crystal & space group & method & lattice constant a [Å] & b-axis lattice constant [Å] & cell parameter along the c axis [Å] & density ρ [g/cm^3] & mean NN distance [Å] & shortest interatomic distance involving V [Å] \\
\hline
orthorhombic V$_{3}$C & Cmcm & r2SCAN & 2.983 & 8.485 & 6.806 & 6.356 & 2.186 & 2.138 \\